Hg₃S₂Se (Cc) by TASK (remark: doubtful: so small a gap may close between the k-points) => 50th-percentile optical transition energy 3.347 eV
RbNa₂CuSe₂ (I4mm) by PBEsol => 50th-percentile optical transition energy 5.027 eV
Mg₃Nb₂O₈ (C2/m), -3% [100] uniaxial strain by PBEsol => 50th-percentile optical transition energy 8.116 eV, energy difference ΔE with respect to the unstrained lattice 4.901 meV atom⁻¹, tension-positive uniaxial stress -4.263 GPa
Be8CoIrAl2 (P-4m2), 1 + 1 superlattice by M08-SO => 50th-percentile optical transition energy 5.949 eV